First-principles data

zinc-blende AlAs, Ru diffusing interstitially, 2+ charge state | RPA+ on HSE06's orbitals (remark: At the highest saddle the closed shell isn't the lowest electronic state; If the spin changes on the way, to 2 unpaired electrons, the barrier in r2SCAN in the smaller cell could be as low as 2.23 eV; If the spin changes on the way, to 4 unpaired electrons, the barrier in r2SCAN could be as low as 2.14 eV; If the spin changes on the way, to 4 unpaired electrons, the barrier in HSE06 could be as low as 2.14 eV) | migration barrier (in all three dimensions) 2.40 eV
rock-salt MgO, vacancy-assisted diffusion of substitutional Cl on O sites, 1+ charge state | HSE06 hybrid DFT (remark: At the highest saddle the closed shell isn't the lowest electronic state; this method missed its lab check) | migration barrier (in all three dimensions) 4.83 eV